Simulation summary

Task: estimate the r²SCAN result for Hf4Te3Se5 in Pm.
Answer: formation energy from the elements -1.4 eV atom⁻¹

Task: estimate the r²SCAN result for TaMo2 in P-3m1.
Answer: formation energy from the elements -0.2 eV atom⁻¹

Task: estimate the GAM result for the silver indium manganese telluride AgInMnTe2 in #119 (remark: doubtful: it includes the strain energy of another functional's geometry).
Answer: formation energy from the elements 0.0 eV atom⁻¹

Task: estimate the r2SCAN+rVV10 result for BaSb2As in C2/m.
Answer: formation energy from the elements -0.7 eV atom⁻¹

Task: estimate the rVV10 result for β-GaS.
Answer: formation energy from the elements -0.7 eV atom⁻¹
Experiment gives it a formation enthalpy of -50 kcal/mol (298 K).

Q: What does r2SCAN+rVV10 give for the francium rubidium antimonide FrRbSb3 in #69?
A: The formation energy from the elements is -0.5 eV atom⁻¹.

Q: What does r²SCAN give for L11 NiCu in R-3m?
A: The formation energy from the elements is 0.0 eV atom⁻¹.

Task: estimate the r²SCAN result for CaAgAs in P-62m.
Answer: formation energy from the elements -0.9 eV atom⁻¹

Q: What does r²SCAN give for a random alloy of Ba0.5Sr1.5In2O5 in Ima2?
A: The formation energy from the elements is -2.3 eV atom⁻¹.

Q: What does HSE06 give for B4P2NSb in #156 (remark: doubtful: it includes the strain energy of another functional's geometry)?
A: The formation energy from the elements is 0.2 eV atom⁻¹.

Task: estimate the PBEsol result for CsLiMgO2 in C2/m.
Answer: formation energy from the elements -1.9 eV atom⁻¹

Task: estimate the r²SCAN result for the hafnium zirconium indium nitride Hf2Zr4In3N3 in #15.
Answer: formation energy from the elements -1.2 eV atom⁻¹